Calculated properties

compound  symmetry  case  theory  result
YRh2P2  P4/nmm  -  r2SCAN meta-GGA  distance between the nearest rhodium and phosphorus atoms 2.31 angstrom; distance between the nearest yttrium and phosphorus atoms 3.07 angstrom
Ca6Ga7O16  I-43d  -  r2SCAN meta-GGA  bulk modulus 96 GPa
HfV4O12  R-3  -  r2SCAN meta-GGA  computed band gap E_g 2.22 eV
ordered Sn0.75Ge0.25  Pna2_1  temperature: 300, bands: hse06, doping: 20  Boltzmann transport at a constant relaxation time (r²SCAN's bands fitted to HSE06's, with spin-orbit coupling)  constant-relaxation-time thermoelectric power for 10²⁰ electrons/cm³ at 300 K -28 μV K⁻¹; n-type conductivity mass at 300 K and a doping level of 10²⁰ cm⁻³ 0.13 m0; Fermi surface complexity factor at 300 K for an electron concentration of 10²⁰ cm⁻³ 1.9; (S²σ)_max for electron doping (CRTA, τ = 10 fs, T = 300 K) 4.2 μW/(cm K²); n-type PF_max (best axis, 300 K, τ = 10 fs) 26.6 μW/(cm K²); n-type power factor anisotropy at 300 K (best-axis peak over worst-axis value at the same doping) 3.9